First-principles data

| Formula | Symmetry | Theory | Result |
|---|---|---|---|
| rhombohedral K2O12RhTe3 | R-3m | r²SCAN | energy offset ΔE to the next same-spin valence band 0.24 eV |
| cubic Ba2O4Si | P213 | r2SCAN0 | calculated band gap 6.52 eV |